| Compound | Space group | Case | Theory | Result |
|---|---|---|---|---|
| PdNi$_5$ (10$\bar{1}$0) | P$\bar{3}$m1, no. 164 | 6.6 Å film | PBEsol+DMFT | highest long-lived on-site d-electron moment in the paramagnetic (PM) phase 0.891 μB; largest unscreened (instantaneous) d-shell local moment 1.051 μB |
| HgIn$_2$Se$_4$ | I$\bar{4}$, no. 82 | - | HSE06 + spin-orbit coupling | σ$_{aa}$/τ at zero doping and T = 900 K 0.0012 ×10¹⁸ per Ω m s; intrinsic c-axis conductivity per unit relaxation time (σ$_c$/τ) at T = 900 K 0.00091 ×10¹⁸ per Ω m s |